Calculated properties

Ga1 In4 Sb6 Sc1 (Pmm2)
functional: r2SCAN
electron effective mass: 0.07 electron masses